Computed values

According to DFT (r2SCAN), In3W2O10 [No. 23] has a total spin moment per formula unit of 0.00 μB. At the DFT (r2SCAN) level, Gd2Si2B [Cmcm] (remark: the magnetic order is undecided) shows a magnetic moment of 0.00 μB per formula unit. At the DFT (r2SCAN) level, ZnB2Se4 [No. 82] shows a magnetic moment of 0.00 μB/formula unit. According to r2SCAN+D4, smirnite (Bi2O2(TeO3)) has a magnetic moment of 0.00 μB per formula unit.